Computed values

- crystalline Zr3MoC4/a-Al2O3, with 4.5 O/nm² at the interface: r²SCAN with HSE06 band edges (remark: a learned potential made the glass; doubtful) φBp 4.372 eV
- Sc2Cu2Zn3 (C2/m): r2SCAN elastic stiffness constant C44 75.8 GPa, elastic stiffness constant C55 36.4 GPa, elastic stiffness constant C66 44.4 GPa, elastic stiffness constant C15 -2.4 GPa, elastic stiffness constant C25 -0.3 GPa, elastic stiffness constant C35 12.2 GPa
- V3Te (No. 223): r2SCAN square root of the per-axis mean-square displacement (MSD) of V at 0 K 0.039 Å, square root of the per-axis mean-square displacement (MSD) of Te at 0 K 0.031 Å
- LaRh2Si (No. 63): r2SCAN product of resistivity and electron mean free path along the least favourable axis 33.6 ×10⁻¹⁶ Ω m²
- CsRb2CoCl5 (I4/mcm): r²SCAN+U+rVV10 effective hole mass parallel to the ab plane 11 mₑ, hole mass parallel to the c-axis 4.9 mₑ
- Ba4PbTe5 (No. 139): PBEsol mean atomic volume 40.2 A^3/atom
- ordered Hf0.75Zr0.25O2 (No. 121), Nb_Zr: r²SCAN with HSE06 band edges 0–0 transition energy for hole capture starting from charge state 0 3.96 eV, lattice relaxation energy for hole capture by the 0 charge state 1.00 eV, mean phonon energy of the q → q + 1 hole-capture transition with q = 0 67 meV, S (Huang–Rhys, lower bound) for h⁺ capture at q = 0 15.0, Eem (radiative h⁺ capture, initial charge 0) 2.96 eV
- Zr3Co2Cu3 (P-62m): r2SCAN formation energy -0.13 eV/atom
- HfAgCu (No. 107): BEEF-vdW compression modulus 117 GPa
- argutite (germanium dioxide), As_Ge–Si_Ge complex: r2SCAN pair binding energy (As_Ge⁺ + Si_Ge⁰ → (As_Ge-Si_Ge)⁺, positive = bound) 0.02 eV, pair binding energy (As_Ge⁻ + Si_Ge⁰ → (As_Ge-Si_Ge)⁻, positive = bound) 0.22 eV
- kagome Fe3Sn2, T = 600 K: r2SCAN (remark: metallic, and in good metals electrons carry most of the heat; by PBEsol, their part is 14 W/(m K) at 300 K; the lattice part leaves out scattering by electrons, so may be too high) κ_lat 0.98 W/mK, isotopically pure κph 0.98 W/mK, lattice contribution to the thermal conductivity with 100 nm grains 0.92 W/mK, phonon thermal diffusivity 0.39 mm²/s, volumetric specific heat at constant volume 2.49 MJ/(m³ K), heat-capacity-weighted anharmonic phonon linewidth as a percentage of frequency 6.7
- ScZnIn2, (001) slab, approximately 7 Å in thickness, {0001}-oriented with respect to the parent hexagonal axes: HISS+SOC calculated band gap 0.00 eV
- V6Ru5Pt (No. 65): r2SCAN DOS(EF) (with SOC) 0.98 per eV per atom, cohesive energy per atom with spin-orbit coupling (SOC) 5.59 eV/atom
- CuHgInTe3 (Cm): r²SCAN+rVV10 electron occupation of the 3d subshell per copper atom 9.8, Cu 3d-band center vs. EF (occupied states) -2.33 eV, electron occupation of the 5d subshell per mercury atom 10, Hg 5d-band center vs. EF (occupied states) -7.43 eV, electron occupation of the 5s subshell per indium atom 1.2, In 5s-band center vs. EF (occupied states) -6.59 eV
- Ga3AlN4 (Pm), N vacancy, site 1a at 0.88 0 0.67: r²SCAN with HSE06 band edges (remark: further charges may be stable) 0–0 transition energy for hole capture starting from charge state 0 3.20 eV, lattice relaxation energy for hole capture by the 0 charge state 0.69 eV, mean phonon energy of the q → q + 1 hole-capture transition with q = 0 50 meV, S (Huang–Rhys, lower bound) for h⁺ capture at q = 0 13.9, classical barrier for nonradiative hole capture in charge state 0 2.31 eV, Eem (radiative h⁺ capture, initial charge 0) 2.52 eV
- Pb4SnSSe4 (No. 160): r2SCAN lattice parameter a 4.316 Å, c lattice constant 52.90 Å
- Ge5SSe3Te (R3m): PBEsol lattice parameter a 3.942 Å, c lattice constant 49.48 Å, D_calc 5.684 g/cc, mean nearest-neighbour (NN) spacing 2.677 Å, shortest S–neighbor distance in the first coordination shell 2.588 Å, longest center-to-vertex distance in the S coordination polyhedron 2.886 Å
- SrIn2S4 (Fddd), In on S's site, site 32h at 0.02 -0.0 0.66: r²SCAN+rVV10 with HSE06 band edges (remark: further charges may be stable) number of unpaired electrons (q = +3) 0.00, number of unpaired electrons (q = +2) 1, number of unpaired electrons (q = +1) 0.00, number of unpaired electrons (q = 0) 1, number of unpaired electrons (q = -1) 0.00
- U2SbTe (No. 166): r²SCAN+rVV10 net magnetic moment μ 1.48 μ_B/atom
- LaAgAsF (P4/nmm): r2SCAN elastic stiffness constant C11 170 GPa, elastic stiffness constant C12 60.5 GPa, elastic stiffness constant C13 67.4 GPa, elastic stiffness constant C33 112 GPa, elastic stiffness constant C44 50.5 GPa, elastic stiffness constant C66 49.8 GPa
- U2CoC2H (No. 71): r2SCAN Vzz at the Co nucleus -10.3 ×10²¹ V/m², electric field gradient asymmetry η at the cobalt nucleus 0.40, magnitude of the Co quadrupole coupling constant 105 MHz, highest Co NQR frequency 22.1 MHz, Vzz at the C nucleus -0.17 ×10²¹ V/m², electric field gradient asymmetry η at the carbon nucleus 0.19
- Pb3CdSe4 (No. 123), (100) in-plane biaxial strain of -2%: r²SCAN-L mean atomic volume 27.6 A^3/atom
- Y3Pd7Si4 (No. 12): r2SCAN mean atomic volume 17.0 A^3/atom
- Na2SmAcTe4 (No. 10): r²SCAN+rVV10 (remark: 4f levels left out) E above hull 11 meV/atom, D_calc 5.66 g/cc, spin-orbit-corrected formation energy per atom -1.586 eV/atom